| Crystal | Symmetry | Functional | Remark | Result |
|---|---|---|---|---|
| MgHfPd2Cd | C2/m | DFT-r2SCAN | - | unit-cell volume 356.4 Å³; number of formula units Z 4 |
| Al1 B3 N4 | P-43m, no. 215 | PET-OMat-S (machine-learned potential) | - | unit-cell volume (8 atoms) 56.69 Å³ |
| HfVB4 | Pbam | DFT-r2SCAN | - | unit-cell volume (24 atoms) 218.2 Å³; volume per atom 9.090 Å³ |
| Be1 Gd2 O5 Sr1 | Pnma, no. 62 | DFT-r2SCAN | - | unit-cell volume 441.7 Å³; number of formula units Z 4 |
| Co6 Hf1 Sc4 Zr1 | I4/mmm, no. 139 | DFT-r2SCAN | - | unit-cell volume 378.1 Å³; number of formula units Z 2 |
| Hf1 In1 Ti6 | P-6m2, no. 187 | PET-OMat-S (machine-learned potential) | - | unit-cell volume (Z = 1) 148.3 Å³ |
| Ge4SSeTe2 | P4/mmm | DFT-r2SCAN | - | unit-cell volume 191.7 Å³; number of formula units Z 1; volume per atom 23.96 Å³ |
| H2 K1 Na1 | P4/mmm, no. 123 | DFT-r2SCAN | - | unit-cell volume 74.08 Å³; number of atoms in the cell 4; volume per atom 18.52 Å³ |
| Al1 Lu3 O6 | R-3, no. 148 | DFT-HSE06 | - | unit-cell volume (hexagonal axes) 745.8 Å³; number of formula units Z 6 |
| zinc-blende GaSb | F-43m | PBE+D3(BJ) | - | unit-cell volume (Z = 4) 233.7 Å³ |
| In2 Se1 Te1 | Cm, no. 8 | HSE06+D3 | - | unit-cell volume 251.0 Å³; number of atoms in the cell 8 |
| scheelite-type LuVO4 | I41/a | DFT-PBE | - | unit-cell volume 281.2 Å³; number of atoms in the cell 24 |
| BTaO4 | I41/amd | DFT-PBE | - | unit-cell volume 217.9 Å³; number of atoms in the cell 24 |
| 3R-copper aluminum oxide | - | DFT-r2SCAN | - | unit-cell volume (hexagonal axes) 118.8 Å³; number of atoms in the cell 12 |
| Hf1 N1 Zr1 | Cmmm, no. 65 | DFT-PBE | - | unit-cell volume 190.2 Å³; number of atoms in the cell 12; volume per atom 15.85 Å³ |
| Cs2 F12 Pd3 | P-4m2, no. 115 | DFT-r2SCAN | - | unit-cell volume 301.9 Å³; number of formula units Z 1; volume per atom 17.76 Å³ |
| Al1 Mn5 Tl2 | I4/mmm, no. 139 | MACE-MPA-0 (machine-learned potential) | not the ground state; doubtful: it relaxed to a cell whose proportions differ from the given one's by over 8% | unit-cell volume 251.8 Å³; number of formula units Z 2 |
| Ge3 Si5 | P-43m, no. 215 | DFT-PBE | - | unit-cell volume 172.2 Å³; number of formula units Z 1 |
| Ba1 Li1 P1 | P-6m2, no. 187 | PET-OMat-S+D3(BJ) (machine-learned potential) | - | unit-cell volume 73.51 Å³; number of formula units Z 1 |
| MoSi2C3 | P63mc | DFT-r2SCAN | - | unit-cell volume 134.1 Å³; number of formula units Z 2; volume per atom 11.18 Å³ |
| InAlF4 | C2/c | r²SCAN+rVV10 | - | unit-cell volume (24 atoms) 313.9 Å³; volume per atom 13.08 Å³ |
| O3 Pb1 Tc1 | Imma, no. 74 | DFT-r2SCAN | - | unit-cell volume (20 atoms) 252.4 Å³; volume per atom 12.62 Å³ |
| Cd2 S1 Se1 Te3 Zn3 | Cm, no. 8 | PET-MAD-S 1.6 (machine-learned potential) | - | unit-cell volume (20 atoms) 557.4 Å³ |
| GaAl2B2As5 | R3m | PET-OMat-S (machine-learned potential) | - | unit-cell volume (hexagonal axes, 30 atoms) 591.7 Å³ |
| CoSi2 | I4/mcm | SevenNet-l3i5 (machine-learned potential) | - | unit-cell volume (12 atoms) 145.9 Å³; volume per atom 12.16 Å³ |
| As2 Bi1 Ga4 Sb1 | Pmm2, no. 25 | DFT-r2SCAN | - | unit-cell volume 211.4 Å³; number of atoms in the cell 8 |
| Al5 B1 N6 | P3m1, no. 156 | DFT-PBEsol | - | unit-cell volume 117.0 Å³; number of formula units Z 1 |
| Al1 B2 Ga1 Sb4 | Pmm2, no. 25 | DFT-PBEsol | - | unit-cell volume 184.6 Å³; number of atoms in the cell 8 |
| ScInAl2N4 | Cm | DFT-PBEsol | - | unit-cell volume 162.8 Å³; number of formula units Z 2; volume per atom 10.18 Å³ |
| Co3 Ti1 | I4/mmm, no. 139 | EAM (force field) | - | unit-cell volume (Z = 2) 101.0 Å³; volume per atom 12.62 Å³ |
| Ba4Ge3S9Cl2 | P63 | rVV10 | - | unit-cell volume 1020 Å³; number of atoms in the cell 36 |
| Ba4 Pd1 Pt3 | P-3m1, no. 164 | DFT-r2SCAN | - | unit-cell volume 245.0 Å³; number of atoms in the cell 8; volume per atom 30.62 Å³ |